CaBi3O7 (#62) was studied in r2SCAN, where its nearest-neighbour Bi–O distance equals 2.01 Å and its nearest-neighbour Ca–O distance equals 2.33 Å. Ba3CaTa2O9 (P-3m1) was studied in r2SCAN, where its nearest-neighbour Ta–O distance equals 1.91 Å, its nearest-neighbour Ca–O distance equals 2.27 Å and its nearest-neighbour Ba–O distance equals 2.92 Å. Within r2SCAN, Ba2Cd(HPO4)2(H2PO4)2 (#14) is found to have a nearest-neighbour H–O distance of 1.01 Å, a nearest-neighbour P–O distance of 1.51 Å, a nearest-neighbour Cd–O distance of 2.25 Å and a nearest-neighbour Ba–O distance of 2.67 Å. Within r2SCAN+rVV10, Ba2Sn3Bi2 (#12) is found to have a smallest tin–tin separation d_min of 2.94 Å, a nearest-neighbour Sn–Bi distance of 3.10 Å and a nearest-neighbour Ba–Bi distance of 3.53 Å. Within r2SCAN+rVV10, Os2NBr8 (#12) is found to have a nearest-neighbour Os–N distance of 1.75 Å and a nearest-neighbour Os–Br distance of 2.43 Å. BaFe(SO4)2 (#2) was studied in r2SCAN+U, where its nearest-neighbour S–O distance equals 1.47 Å, its nearest-neighbour Fe–O distance equals 2.07 Å and its nearest-neighbour Ba–O distance equals 2.91 Å. Within r2SCAN, Ni5Al2Ge (#139) is found to have a nearest-neighbour Ni–Al distance of 2.45 Å, a nearest-neighbour Ni–Ge distance of 2.50 Å and a smallest nickel–nickel separation d_min of 2.50 Å. Ba2ThIrO6 (#225) was studied in r2SCAN, where its nearest-neighbour Ir–O distance equals 2.00 Å, its nearest-neighbour Th–O distance equals 2.27 Å and its nearest-neighbour Ba–O distance equals 3.02 Å.